DFT results

Calculations on Mg2Pb2SnS5 in No. 160 (uniaxially strained by +2.4% along [0001], zero transverse strain) with r²SCAN yield a frequency of the lowest Γ-point optical mode (negative values denote imaginary frequencies) of 29.98 1/cm.